Calculated properties

DFT (r2SCAN) gives Ag<sub>6</sub>MgF<sub>12</sub> (R-3, rhombohedral) a mean onsite force constant of the silver atoms of 135 N/m, a mean onsite force constant of the magnesium atoms of 168 N/m and a mean onsite force constant of the fluorine atoms of 69 N/m.